* SrRh2SiP (I4mm, no. 107): r2SCAN shear modulus 59.1 GPa, Young's modulus 141 GPa, Poisson ratio 0.19, density 6.68 g/cm³, hydrostatic bulk modulus 56.3 GPa, universal anisotropy index 3.2
* RhAsSe (P2_13, no. 198), -0.75% (111) biaxial strain: PBEsol lowest optical phonon at the zone centre (negative if imaginary) 123.7 cm⁻¹, mean electronic relative permittivity 20.94, long-wavelength refractive index (mean over directions) 4.576